Calculated properties

r2SCAN+rVV10 run on Ba3Cu2Sb4 in C2/m, #12 finished: energy above the ground-state hull = 89 meV per atom, cohesive energy = 3.68 eV per atom, density of states at the Fermi level = 0.43 per eV per atom, bare linear specific-heat coefficient γ_b = 9.18 mJ/(mol K²), crystallographic density D_x = 5.85 g cm⁻³, E_form (SOC) = -0.782 eV per atom
r2SCAN meta-GGA run on SrPd4Ga2 in P42/mnm, #136 finished: energy above the ground-state hull = 53 meV per atom, cohesive energy = 4.10 eV per atom, density of states at the Fermi level = 0.43 per eV per atom, bare linear specific-heat coefficient γ_b = 7.07 mJ/(mol K²), crystallographic density D_x = 8.71 g cm⁻³